Computed values

We ran DFT (PBEsol) on VAu2 in Immm and found that its current weighted mean free path at 300 K is 6.0 nm and its size of the currents spin polarisation is 0.0 %. We ran DFT (PBEsol) on gadolinium ruthenium germanide (GdRu2Ge2) in I4/mmm and found that its current weighted mean free path at 300 K is 6.6 nm and its currents spin polarisation towards the majority is 17 %. When nickel tantalum sulfide (NiTa3S6) in P6322 is calculated with DFT (PBEsol), the current weighted mean free path at 300 K is 3.2 nm and the size of the currents spin polarisation is 0.0 %.